First-principles data

In the lab, Pu2O3 (phase not stated) shows a refractive index of 2.44 (at 671 nm). We ran r²SCAN shifted to the HSE06 gap on hexagonal Pu2O3 and found that its no(589 nm) is 3.32 and its refractive index nc at 589 nm is 3.48. We ran r²SCAN with HSE06 band edges on Mg_Li in Li3 O4 Sb1 (space group P2/c, No. 13) (Wyck. 2e, frac. coords [0, 0.07, 0.25]) and found that its number of unpaired electrons (q = +1) is 0.00, its number of unpaired electrons (q = 0) is 1 and its number of unpaired electrons (q = -1) is 0.00. When Ba3CuTa2O9 (space group C2/m) is calculated with r²SCAN+U, the copper electric field gradient (Vzz) is -21.2 ×10²¹ V/m², the η of the EFG at Cu is 0.01, the Cu quadrupolar coupling magnitude is 113 MHz, the maximum copper nuclear quadrupole resonance (NQR) frequency is 56.5 MHz, the tantalum electric field gradient (Vzz) is 3.06 ×10²¹ V/m² and the η of the EFG at Ta is 0.58. We ran SCAN on Ag1 In1 Zr1 (space group F-43m, No. 216) (remark: doubtful: the gap is so narrow that the bands may be inverted) and found that its direction-averaged hole mass mh (harmonic mean) is 0.737 mₑ. We ran r2SCAN on As1 Mg1 Pd5 (space group P4/mmm, No. 123) and found that its imaginary part of the interband dielectric function at 3 eV is 11 and its imaginary part of the interband dielectric function at 5 eV is 4.5. When a (001)-cut slab of Si1 Ta1 Zr1 (film thickness ~7 Å, plane indexed on the ordered lattice) is calculated with HSE03+SOC, the theoretical band-gap energy is 0.00 eV. We ran r²SCAN with HSE06 band edges on Si_Al in ordered Ga0.25Al0.75N (space group Cm, No. 8) (Wyckoff 2a (0.5, 0, 0.5), at the chemical potential limit that most favors the defect) and found that its E_form (EF at midgap) is -0.18 eV. When Al3 Co1 Ge2 Y3 (space group P-62m, No. 189) is calculated with r2SCAN, the Re(ε) at 633 nm is 15 and the ε2 at 633 nm is 20.